First-principles data

Task: estimate the PET-MAD-S 1.6 (machine-learned potential) result for B2 YZn (Pm-3m).
Answer: unit cell volume (2 atoms) 45.43 Å³

Q: What does r²SCAN give for WMo2Al (Ama2)?
A: The unit cell volume is 243.2 Å³ and the number of atoms in the cell is 16.

Q: What does PET-MAD-S 1.6+D3(BJ) (machine-learned potential) give for KZnP (#194)?
A: The unit cell volume (6 atoms) is 140.2 Å³.

Task: estimate the r²SCAN+rVV10 result for RbFe2F6 (#227).
Answer: unit cell volume 1102 Å³ and number of atoms in the cell 72

Q: What does PET-OMat-S (machine-learned potential) give for Ge3Si3N8 (#174)?
A: The unit cell volume is 162.5 Å³ and the number of formula units Z is 1.

Q: What does PBEsol+D3 give for KBiO3 (R-3)?
A: The unit cell volume (hexagonal axes) is 518.9 Å³ and the number of atoms in the cell is 30.

Q: What does r²SCAN give for YZn4Ge2 (#166)?
A: The unit cell volume (hexagonal axes, Z = 3) is 368.3 Å³ and the volume per atom is 17.54 Å³.

Q: What does GGA-PBEsol give for PbSiGe4 (Cc)?
A: The unit cell volume is 593.9 Å³, the number of atoms in the cell is 24 and the volume per atom is 24.75 Å³.

Task: estimate the HSE result for Ta3MoO8 (#139).
Answer: unit cell volume 243.6 Å³ and number of atoms in the cell 24

Task: estimate the GGA-PBEsol result for ZnSc3Ru2 (#123).
Answer: unit cell volume 99.85 Å³, number of atoms in the cell 6 and volume per atom 16.64 Å³

Q: What does GGA-PBEsol give for RhPdPb4 (#97)?
A: The unit cell volume (Z = 2) is 266.6 Å³.

Task: estimate the PET-MAD-S 1.6 (machine-learned potential) result for Al3As2Sb (#31).
Answer: unit cell volume 299.9 Å³ and number of atoms in the cell 12

Q: What does r²SCAN give for K2CdSnBi2 (#156)?
A: The unit cell volume (6 atoms) is 243.0 Å³ and the volume per atom is 40.51 Å³.

Q: What does MS1 give for ScSn2TaO6 (#38)?
A: The unit cell volume (Z = 2) is 282.6 Å³.

Task: estimate the PET-OMat-S (machine-learned potential) result for PtAuSn8 (#21).
Answer: unit cell volume 514.5 Å³ and number of atoms in the cell 20

Q: What does HSE give for Ir5Pt3 (#123)?
A: The unit cell volume is 115.4 Å³ and the number of atoms in the cell is 8.

Q: What does r²SCAN+D3(BJ)-ATM give for Al5GaP5As (P1)?
A: The unit cell volume is 248.0 Å³ and the number of atoms in the cell is 12.

Q: What does r²SCAN give for samarium dititanate (#4)?
A: The unit cell volume is 532.8 Å³ and the number of atoms in the cell is 44.

Task: estimate the r²SCAN result for La3ZnN3 (#123).
Answer: unit cell volume 127.3 Å³, number of formula units Z 1 and volume per atom 18.18 Å³

Task: estimate the GGA-PBE result for LaTe (P63/mmc).
Answer: unit cell volume 139.2 Å³ and number of formula units Z 2

Task: estimate the r²SCAN result for Rb3BiNp2O9 (#164).
Answer: unit cell volume 244.5 Å³ and number of atoms in the cell 15

Q: What does rigid-ion Morse (force field) give for natisite-type lithium titanium silicate (remark: doubtful: it relaxed to a cell whose proportions differ from the given one's by over 8%)?
A: The unit cell volume (18 atoms) is 175.1 Å³.

Task: estimate the HSE result for Ag8CuIn3 (#156).
Answer: unit cell volume (12 atoms) 229.0 Å³ and volume per atom 19.08 Å³

Q: What does r²SCAN give for Sc3InGa2N6 (#156)?
A: The unit cell volume (Z = 1) is 130.9 Å³.